First-principles data

DFT-PBEsol run on LaCu₄In intermetallic [Cmmm] finished: cell volume V = 203.8 Å³, number of formula units Z = 2
DFT-PBE run on Ru₃Ir intermetallic [Pm3̄m] finished: unit-cell volume = 55.86 Å³, number of atoms in the cell = 4, volume per atom = 13.97 Å³
DFT-r2SCAN run on NbNi3 [R-3m] finished: unit cell volume (hexagonal axes, Z = 9) = 434.6 Å³
EAM (force field) run on FePtPdCu [I-4m2] finished: unit cell volume (8 atoms) = 103.8 Å³
DFT (LDA) run on InAlN2 [R-3m] finished: conventional cell volume (hexagonal axes, 12 atoms) = 123.6 Å³
r²SCAN+rVV10 run on CsPaS₃ (cesium protactinium sulfide) [P6₃/mmc] finished: unit cell volume (30 atoms) = 923.7 Å³
DFT-r2SCAN run on D03 Fe₃Si finished: volume of the unit cell (Z = 4) = 177.5 Å³
DFT-r2SCAN run on NOZr₆ [R32] finished: cell volume (hexagonal axes, 48 atoms) = 870.2 Å³, volume per atom = 18.13 Å³